{"formula": "monoclinic Li3CoMn2O6 (lithium cobalt manganese oxide)", "sg": "C2", "xc": "r2SCAN+U", "Curie–Weiss θ [K]": 37}